First-principles data

Calculations on O5 Pb3 Ti1 (P2_1) with HSEsol yield a net magnetic moment of 0.00 μB/formula unit.

With DFT-r2SCAN, we obtain for Fe1 Si1 Zr1 (Pnma) a magnetic moment of 2.02 μB per formula unit.

Calculations on Ag1 Ca2 Rh1 (Fm-3m) with DFT-r2SCAN yield a magnetic moment per formula unit of 0.00 μB.

Calculations on Pb1 Tl1 (R-3m) with DFT-r2SCAN yield a net magnetic moment of 0.00 μB/formula unit.

Calculations on In2 Mg4 O7 (P-1) with DFT-r2SCAN yield a net moment per formula unit of 0.00 μB.

With DFT-r2SCAN, we obtain for Ba1 Cu3 Ni2 (Cmcm) a magnetic moment of 0.00 μB per formula unit.

With DFT-r2SCAN, we obtain for Au1 C1 V3 (Pm-3m) a net moment per formula unit of 0.00 μB.

Calculations on Fe2 S3 Y1 (P-3m1) with TM (remark: not the ground state) yield a total magnetic moment per formula unit of 6.88 μB.

With DFT-r2SCAN, we obtain for Al7 Gd8 O24 Si1 (P-1) (remark: the magnetic order is undecided) a total spin moment of 0.00 μB per formula unit.

Calculations on Co15 Cr1 Sc8 (R-3m) with DFT-r2SCAN yield a total spin moment of 19.46 μB/formula unit.

Calculations on Cs7Ni2Cl11 (C2/m) with r2SCAN+U yield a net moment of 0.00 μB/formula unit.

With DFT-r2SCAN, we obtain for O8 Rh3 Sc2 (C2/m) a magnetic moment of 0.99 μB/formula unit.

With r2SCAN+rVV10, we obtain for I1 Sb1 Se1 (Pnma) a magnetic moment per formula unit of 0.00 μB.

With DFT-r2SCAN, we obtain for Eu2 K1 O6 Ta1 (C2/m) a magnetic moment of 12.0 μB/formula unit.

With PBE+U, we obtain for Mn1 O6 Sr2 V1 (C2/m) a total magnetic moment per formula unit of 0.00 μB.

With DFT-r2SCAN, we obtain for MnAl2Se2S2 (C2) a net moment per formula unit of 0.00 μB.

Calculations on TmAgH (P4/mmm) with DFT-r2SCAN (remark: 4f moments left out) yield a total spin moment per formula unit of 0.34 μB.

Calculations on Ca1 Te6 Th1 Y2 (Fdd2) with r2SCAN+rVV10 yield a net magnetic moment of 0.00 μB/formula unit.

Calculations on Ag4HgGe2S7 (Cc) with DFT-r2SCAN yield a magnetic moment of 0.00 μB/formula unit.

Calculations on FeCd13 (C2/m) with DFT-PBEsol (remark: another spin order may be lower) yield a total spin moment of 1.70 μB/formula unit.

With DFT-r2SCAN, we obtain for O10 Th2 U1 Y2 (R-3m) a total spin moment per formula unit of 0.00 μB.

With RPBE, we obtain for Cu1 Fe1 Mg1 Mo1 (P4mm) (remark: another spin order may be lower) a net magnetic moment of 2.39 μB per formula unit.

Calculations on N2 Pt1 Ti3 (P6_3/mmc) with DFT-r2SCAN yield a total spin moment of 0.00 μB/formula unit.

With DFT-PBEsol, we obtain for Ba1 In1 Si2 Y3 (Pmc2_1) a magnetic moment per formula unit of 0.00 μB.